| Crystal | Space group | Functional | Distance to the convex hull [meV atom⁻¹] | Cohesive energy [eV/atom] | DOS(E_F) [per eV per atom] | Sommerfeld constant without mass enhancement [mJ/(mol K²)] | ρ_calc [g/cm^3] | E_form (SOC) [eV/atom] |
|---|---|---|---|---|---|---|---|---|
| Ir2B3 | C2/m, #12 | DFT-r2SCAN | 105 | 6.67 | 0.30 | 3.55 | 13.73 | -0.092 |